Simulation summary

Calculations on cubic HfIrPdIn in F-43m with PET-OMAD-S (machine-learned potential) yield a volume of the conventional unit cell (Z = 4) of 271.9 Å³ and a volume per atom of 16.99 Å³.
With DFT (PBEsol), we obtain for zinc-blende chromium phosphide a volume of the conventional unit cell (Z = 4) of 142.5 Å³.
With DFT (r2SCAN), we obtain for orthorhombic CuPa<sub>2</sub>O<sub>6</sub> in Immm a volume of the conventional unit cell of 533.5 Å³ and a number of formula units Z of 4.
Calculations on tetragonal Ta<sub>8</sub>W in I4/mmm with DFT (r2SCAN) yield a volume of the conventional unit cell of 321.0 Å³, a number of formula units Z of 2 and a volume per atom of 17.83 Å³.
With rVV10, we obtain for orthorhombic Ge<sub>2</sub>SSe in Pmc2<sub>1</sub> a volume of the conventional unit cell of 189.6 Å³, a number of formula units Z of 2 and a volume per atom of 23.70 Å³.
Calculations on rhombohedral Pb<sub>3</sub>CdTe<sub>4</sub> in R-3m with DFT (PBEsol) yield a volume of the conventional unit cell (hexagonal axes, 24 atoms) of 760.8 Å³.
Calculations on monoclinic Au<sub>5</sub>Ga<sub>2</sub>SnPb in Cm with DFT (PBEsol) yield a volume of the conventional unit cell (Z = 2) of 363.9 Å³.
Calculations on rhombohedral ZnGeC in R-3m with DFT (r2SCAN) yield a volume of the conventional unit cell (hexagonal axes) of 271.8 Å³ and a number of atoms in the cell of 18.
Calculations on rhombohedral SbAs<sub>3</sub> in R-3m with SevenNet-l3i5 (machine-learned potential) yield a volume of the conventional unit cell (hexagonal axes) of 604.2 Å³, a number of formula units Z of 6 and a volume per atom of 25.18 Å³.
With MACE-MPA-0 (machine-learned potential), we obtain for monoclinic InB<sub>3</sub>P<sub>2</sub>Sb<sub>2</sub> in Pm a volume of the conventional unit cell (Z = 1) of 147.0 Å³ and a volume per atom of 18.38 Å³.
With LAK, we obtain for tetragonal Nb<sub>2</sub>TaRh in P4/mmm a volume of the conventional unit cell of 70.95 Å³ and a number of atoms in the cell of 4.
Calculations on orthorhombic ZrMnBe in Imma with r²SCAN+rVV10 yield a volume of the conventional unit cell (12 atoms) of 180.4 Å³ and a volume per atom of 15.03 Å³.
With BEEF-vdW, we obtain for tetragonal CoSn<sub>2</sub> (cobalt distannide) in I4/mcm a volume of the conventional unit cell of 226.2 Å³ and a number of formula units Z of 4.
With DFT (r2SCAN), we obtain for orthorhombic Cu<sub>2</sub>MgSiS<sub>2</sub>Te<sub>2</sub> in Fmm2 a volume of the conventional unit cell of 727.1 Å³, a number of formula units Z of 4 and a volume per atom of 22.72 Å³.
With DFT (PBEsol), we obtain for orthorhombic PdTiGe<sub>2</sub> in Pmm2 a volume of the conventional unit cell of 62.09 Å³ and a number of formula units Z of 1.
Calculations on orthorhombic FeCoPdRh in Pmmm with DFT (PBEsol) yield a volume of the conventional unit cell (Z = 1) of 50.94 Å³ and a volume per atom of 12.74 Å³.
Calculations on monoclinic Na<sub>4</sub>AlInI<sub>6</sub> in C2/m with OFR2 yield a volume of the conventional unit cell of 822.0 Å³ and a number of atoms in the cell of 24.
Calculations on orthorhombic Ba<sub>2</sub>MgInZn<sub>2</sub>Ga<sub>4</sub> in C222 with hybrid DFT (HSE06) yield a volume of the conventional unit cell of 482.0 Å³ and a number of atoms in the cell of 20.
Calculations on tetragonal ZrIrCuAl in P4<sub>2</sub>/mmc with PET-OMat-S (machine-learned potential) yield a volume of the conventional unit cell of 126.9 Å³ and a number of atoms in the cell of 8.
With DFT (r2SCAN), we obtain for monoclinic RbHS (rubidium hydrosulfide) in P2<sub>1</sub>/m a volume of the conventional unit cell (Z = 2) of 159.5 Å³.
Calculations on tetragonal Ca<sub>2</sub>Fe<sub>2</sub>O<sub>5</sub> (dicalcium ferrite) in I-42m with r²SCAN+U+rVV10 yield a volume of the conventional unit cell of 229.9 Å³ and a number of atoms in the cell of 18.
Calculations on orthorhombic LaO<sub>3</sub> in Cmcm with DFT (r2SCAN) yield a volume of the conventional unit cell (16 atoms) of 214.1 Å³ and a volume per atom of 13.38 Å³.
Calculations on tetragonal CoNi<sub>2</sub>Ru in I4/mmm with hybrid DFT (HSE06) yield a volume of the conventional unit cell of 176.4 Å³ and a number of formula units Z of 4.
With r²SCAN+rVV10, we obtain for trigonal Nb<sub>3</sub>As<sub>2</sub>Te<sub>2</sub> in P-3m1 a volume of the conventional unit cell of 150.9 Å³ and a number of atoms in the cell of 7.